First-principles data

With r2SCAN+rVV10, we obtain for Fm-3m Ag(100) on P-3m1 BaMg2Sb2(10-11), fit 3 (remark: this method failed a lab check: work of separation) a W_sep of 1.01 J m⁻².
Calculations on tetragonal Si3Ge (112) [diamond structure (110)] on top of cubic AlP (110) with r2SCAN+rVV10 yield a W_sep of 2.64 J m⁻², a shortest distance across the interface of 2.29 Å and an interface dipole Δ of 0.380 eV.
Calculations on hexagonal La (0001) on top of cubic LiCl (100) with r2SCAN+rVV10 (remark: this method failed a lab check: work of separation) yield a W_sep of 0.30 J m⁻².
With r2SCAN+rVV10, we obtain for rhombohedral GaF3 (01-12) on top of HfO2 (001) [Pbca], coincidence cell 2 a W_sep of 1.87 J m⁻², a shortest distance across the interface of 1.90 Å and an interface dipole Δ of 1.64 eV.